Simulation summary

Within r²SCAN, MgCd2WO6 (R3) (at p = 5 GPa) (remark: without LO-TO splitting) is found to have a highest Γ-point phonon frequency of 845 cm^-1.
Within r2SCAN+rVV10, In2BiAs (I-42d) is found to have a mean phonon frequency of 119 cm^-1, a first-moment Debye temperature of 228 K, a widest phononic band gap of 32 cm^-1, a ZPE of 22.1 meV per atom and a specific heat at constant volume at 298 K of 0.188 kJ/(kg K).